Within r2SCAN+SOC, Ag2 Ca2 F7 (space group C2/m, no. 12) is found to have a μ₀M_spin of 0.06 T.